Computed values

Within r2SCAN+rVV10 shifted to the HSE06 gap, rhombohedral (CH₆N₃)(BF₄) (space group R3m, no. 160) is found to have a photon energy at which the direct absorption coefficient reaches 1 μm⁻¹ of 7.40 eV, a calculated absorption threshold measured from the band-gap energy of 0.05 eV, a photon energy at which the direct absorption coefficient reaches 10 μm⁻¹ of 7.41 eV, a linear absorption coefficient (direct transitions, 589 nm) of 0.00 per μm and an ideal solar cell efficiency η (thickness L = 0.5 μm, direct absorption) of 0.0 %.

Ba2PbNpO6 (space group C2/m) was studied in r2SCAN+U, where its energy above the convex hull equals 25 meV per atom and its density ρ equals 7.77 g/cm3.

CsCaFe2Cl8 (space group C2/m) was studied in r²SCAN, where its Curie transition temperature equals 6.0 K, its MFA critical temperature T_c equals 10 K and its Curie-Weiss temperature θ_CW equals 10 K.

Na2MnGe2Se6 (space group I4/mcm) was studied in r2SCAN+rVV10, where its largest spin magnetic moment in an atom-centered sphere equals 4.29 Bohr magnetons.

Within r²SCAN, a cubic cadmium indium sulfide(100) slab (space group Fd3̄m, no. 227) is found to have a specific surface energy of 0.55 J/m².

ThSe(100) (Fm3̄m) grown on Pb₂O₃(101̄) (P2₁/c) was studied in r2SCAN+rVV10 (remark: this method failed a lab check: work of separation), where its work of separation equals 3.63 J/m².

tetragonal RuPd₄Al₅ (space group P4/mmm, no. 123) was studied in r²SCAN, where its E_form equals -0.89 eV atom⁻¹.

tetragonal Ti₃TaCo₄ (space group P4/mmm, no. 123) was studied in PBEsol, where its atomic volume equals 12.8 Å³/atom.